First-principles data

- (010)-oriented Au2Ag2AsF surface (#43), film 3.6 angstroms in thickness: DFT (PBEsol) mean nearest-neighbour distance 2.280 Å, film thickness (nucleus to nucleus) 2.936 Å, minimum distance between any two atoms 2.106 Å
- KBiTe2 (R-3m), (10-10) surface, 5.2 Å film: r2SCAN meta-GGA mean nearest-neighbour distance 3.094 Å, film thickness (nucleus to nucleus) 4.029 Å, minimum distance between any two atoms 2.839 Å
- Hg3La2Sr (#123), shear strain of +3% between the [100] and [001] directions: r2SCAN meta-GGA mean nearest-neighbour distance 3.344 Å, minimum first-shell coordination distance d_min of La 3.321 Å, longest La bond length in the first coordination shell 3.405 Å
- SrInS2Cl (C2/m), on the lattice of SrBiS2Cl: r2SCAN meta-GGA mean nearest-neighbour distance 2.678 Å, In-site bond length averaged over the 5 nearest neighbours 2.685 Å
- (010)-oriented MnP-type tungsten monophosphide surface, film 8.1 angstroms in thickness: r2SCAN meta-GGA mean nearest-neighbour distance 2.375 Å, film thickness (nucleus to nucleus) 6.662 Å, minimum distance between any two atoms 2.313 Å
- (11-20)-oriented TiNiLa2O6 surface (#148), film 8.3 angstroms in thickness: HSE06 hybrid DFT (remark: not the ground state) mean nearest-neighbour distance 2.002 Å, film thickness (nucleus to nucleus) 7.501 Å, minimum distance between any two atoms 1.817 Å